Formula, Space group, lab value, Functional, Heat of formation [eV/atom]
NiZn5Ga, C2/m, -, r2SCAN, -0.05
HfTiSi, F-43m, -, PET-OMat-S (machine-learned potential), 0.46
SiC, P3m1, "SiC (phase not stated): formation enthalpy -65.3 kJ/mol, or -0.338 eV/atom (298 K, marked uncertain)", PET-OMAD-S (machine-learned potential), -0.27
BaRh, R-3m, -, r2SCAN, -0.22
KNi3P2, C2/m, -, r2SCAN, -0.50
ScInN2, P3m1, -, PET-OMat-S+D3(BJ) (machine-learned potential), -0.92
LiHS, Ama2, "LiHS (phase not stated): formation enthalpy -254.4 kJ/mol, or -0.8789 eV/atom", r2SCAN+rVV10, -0.87
BaLaAlHfO6, F-43m, -, r2SCAN, -3.54
Ba2Mg4BiAs3, Cm, -, LDA, -0.88
Ca3Au4, R-3, -, r2SCAN, -0.82
Li2Mg2V3F12, P-31m, -, r2SCAN+U, -3.21
TiTaVC2, R3m, -, PET-OMAD-S (machine-learned potential), -0.66